Calculated properties

* InₓGa₁₋ₓN (x = 0.0625)/AlₓGa₁₋ₓN (x = 0.1875) on GaN(0001): HSE06+SOC conduction-band offset (Al₀.₁₈₇₅Ga₀.₈₁₂₅N minus In₀.₀₆₂₅Ga₀.₉₃₇₅N) 0.385 eV, theoretical energy gap of In₀.₀₆₂₅Ga₀.₉₃₇₅N 2.962 eV, theoretical energy gap of Al₀.₁₈₇₅Ga₀.₈₁₂₅N 3.572 eV